First-principles data

CuAlOTe (P4/nmm) by r2SCAN meta-GGA => size of the spin polarisation at Fermi level 37 %